With G₀W₀@r²SCAN, with spin-orbit coupling where it matters, averaged at 300 K, we obtain for cubic boron arsenide (start: r²SCAN, carriers: holes) a direction-averaged hole mass from G0W0 of 0.34 mₑ.